DFT (PBE) predicts that 2H-SiGe has a cell volume of 88.41 Å³ and a number of atoms in the cell of 4. DFT-LDA gives LiIrIn2 (space group Fm-3m) a cell volume (16 atoms) of 257.9 Å³. PET-OMat-S (machine-learned potential) predicts that Be2ZnCdSi4P8 (space group C2) has a cell volume (32 atoms) of 601.8 Å³. DFT (r2SCAN) gives Y3ScPd8Cu4 (space group Immm) a cell volume (32 atoms) of 528.6 Å³. DFT (PBEsol) predicts that monoclinic BaLaF5 (space group C2/c, #15) has a cell volume (Z = 4) of 452.9 Å³ and a volume per atom of 16.18 Å³. DFT (r2SCAN) predicts that CrCu2ZnN (space group P4/mmm) (remark: doubtful) has a cell volume of 59.67 Å³ and a number of formula units Z of 1. PET-OMAD-S (machine-learned potential) predicts that chalcopyrite AgAlSe2 (space group I-42d) has a cell volume (16 atoms) of 385.2 Å³. AM05 predicts that cubic SbO (space group Pm-3m, #221) has a cell volume of 102.0 Å³, a number of formula units Z of 3 and a volume per atom of 16.99 Å³. r2SCAN+rVV10 predicts that tetragonal Ba2AsCl (space group I41/amd, #141) has a cell volume (16 atoms) of 572.0 Å³. DFT (r2SCAN) predicts that tetragonal Ta9Fe21Al10 (space group P4/nmm, #129) has a cell volume of 1006 Å³, a number of atoms in the cell of 80 and a volume per atom of 12.58 Å³. DFT (r2SCAN) gives hexagonal LuYO3 (space group P63/mmc, #194) a cell volume (Z = 2) of 146.3 Å³. DFT (r2SCAN) gives rhombohedral Ca2MgNi7B2 (space group R3m, #160) a cell volume (hexagonal axes) of 456.1 Å³, a number of atoms in the cell of 36 and a volume per atom of 12.67 Å³. DFT (r2SCAN) gives orthorhombic ZnV2O6 (space group Amm2, #38) a cell volume (Z = 2) of 268.3 Å³ and a volume per atom of 14.91 Å³. DFT-LDA predicts that tetragonal CdIn2Se4 (space group P-42m, #111) has a cell volume (Z = 1) of 191.5 Å³. hybrid DFT (HSE06) predicts that orthorhombic Mg2CdS2Se (space group Cmc21, #36) has a cell volume (24 atoms) of 592.4 Å³ and a volume per atom of 24.68 Å³. r2SCAN+D3(BJ) predicts that monoclinic WCl3Br (space group C2/m, #12) has a cell volume of 487.8 Å³, a number of formula units Z of 4 and a volume per atom of 24.39 Å³. HISS predicts that monoclinic Au3Co2NiO6 (space group C2/m, #12) (remark: not the ground state) has a cell volume (24 atoms) of 264.0 Å³. AM05 predicts that tetragonal NdVO4 (space group I41/amd, #141) has a cell volume of 345.6 Å³ and a number of atoms in the cell of 24. DFT (PBEsol) gives trigonal Y3AsTe2 (space group P-3m1, #164) a cell volume (Z = 1) of 159.8 Å³ and a volume per atom of 26.63 Å³. DFT (r2SCAN) predicts that monoclinic SrC4O4 (space group C2/c, #15) has a cell volume (Z = 4) of 494.3 Å³ and a volume per atom of 13.73 Å³. PET-MAD-S 1.6 (machine-learned potential) gives trigonal BaCaAu2Zn2 (space group P-3m1, #164) a cell volume of 147.8 Å³ and a number of atoms in the cell of 6. DFT (r2SCAN) predicts that M'-fergusonite ErTaO4 has a cell volume (Z = 2) of 143.6 Å³. PBEsol+U predicts that monoclinic ZnHfS2O (space group Cc, #9) has a cell volume of 334.4 Å³, a number of atoms in the cell of 20 and a volume per atom of 16.72 Å³. r2SCAN+D3(BJ) predicts that triclinic C6H12P2O8 (space group P-1, #2) has a cell volume (28 atoms) of 288.8 Å³. DFT (r2SCAN) gives CaFeO3 (space group Pnma) a cell volume of 210.8 Å³ and a number of atoms in the cell of 20. DFT (r2SCAN) gives tetragonal NbSiBi (space group P4/nmm, #129) a cell volume (Z = 2) of 117.5 Å³. MACE-MPA-0 (machine-learned potential) predicts that orthorhombic Hf2ZrTiO8 (space group Cmmm, #65) has a cell volume of 296.5 Å³ and a number of formula units Z of 2. DFT (r2SCAN) predicts that tetragonal MgInAlTe4 (space group I-4, #82) has a cell volume of 480.5 Å³ and a number of atoms in the cell of 14. DFT (r2SCAN) predicts that BaLa3As3S (space group P42/mcm) has a cell volume of 977.6 Å³, a number of atoms in the cell of 32 and a volume per atom of 30.55 Å³. DFT (r2SCAN) gives Sc3MoN5 (space group Pnma) a cell volume (36 atoms) of 471.6 Å³. DFT (r2SCAN) predicts that Ti4Si2N7 (space group P-3m1) has a cell volume (Z = 1) of 129.5 Å³ and a volume per atom of 9.960 Å³. hybrid DFT (HSE06) gives monoclinic BaSnO3 (space group P21/m, #11) a cell volume of 211.9 Å³ and a number of atoms in the cell of 10.